Simulation summary

| compound | space group | case | method | remark | electron effective mass [m_e] |
|---|---|---|---|---|---|
| Br3Cl2HRb6 | C2/m | - | r2SCAN+rVV10 | - | 0.91 |
| PaS6Tl3V2 | C2/m | - | r2SCAN | - | 0.78 |
| BeHg3TeS3 | R3m | - | HSE06 | - | 0.12 |
| Cl2GeI2Tl2 | I4/mmm | - | r2SCAN+rVV10 | - | 0.31 |
| K2Na2Te4Ti | C222 | - | LDA | doubtful | 1.52 |
| Am2B3Na3O9 | Amm2 | - | r2SCAN | - | 12.00 |
| C8H16Cl2N2OPtS | P-1 | - | r2SCAN+rVV10 | - | 13.00 |
| Ag2S6Sc2Sn | C2/m | - | r2SCAN | - | 0.68 |
| C4H9NO2Se | P-1 | +0.5% uniaxial strain along [010] | rVV10 | doubtful | 2.15 |
| BiO6Sc3 | R-3 | - | r2SCAN | - | 1.65 |
| Ba4NaO12Re3 | Im-3m | - | r2SCAN | - | 1.20 |
| Li3NbS2Se2 | Cmm2 | - | SOGGA | - | 1.68 |
| orthorhombic I | Cmce | - | r2SCAN+rVV10 | - | 1.60 |
| B6InSb7 | R3 | - | HSE06 | - | 0.30 |
| YSeF | C2/m | - | rev-vdW-DF2 | - | 0.70 |
| In2STe3Zn | P1 | - | r2SCAN+rVV10 | - | 0.21 |
| Ag2BaSSe3Ti | P1 | - | r2SCAN+rVV10 | - | 1.50 |
| Aurivillius-phase Bi2FNbO5 | Pca2_1 | - | r2SCAN | - | 0.68 |
| S4Se4Sn3Ti | P3m1 | - | r2SCAN+D3(BJ) | - | 0.71 |
| rhombohedral cerium(III) oxyfluoride | - | - | r2SCAN+U | - | 4.20 |
| PbHgBr2I2 | C2/m | - | rVV10 | - | 0.24 |
| C18H16N14O2Zn | P-1 | - | r2SCAN+rVV10 | - | 2.70 |
| sulfur(IV) oxide | Aea2 | - | TM | - | 3.06 |
| scheelite-type strontium molybdate | I4_1/a | - | PBEsol | - | 2.27 |
| AmFO | R-3m | - | r2SCAN | - | 12.00 |
| TlLiZnS2 | I-4m2 | - | HSE06 | - | 0.29 |
| ErRb3Te6Tm2 | C2/m | - | r2SCAN+rVV10 | - | 0.47 |
| C12H8N2O4 | P-1 | - | HSE06+D3 | - | 0.95 |
| CuNpRbSe3 | Cmcm | - | r2SCAN+rVV10 | - | 4.70 |
| AlO6Sc2Y | R3 | - | LDA | doubtful | 2.00 |
| RbNa2AuO2 | Pnnm | - | r2SCAN | - | 0.80 |
| O5OsSr | Cc | - | r2SCAN | - | 2.50 |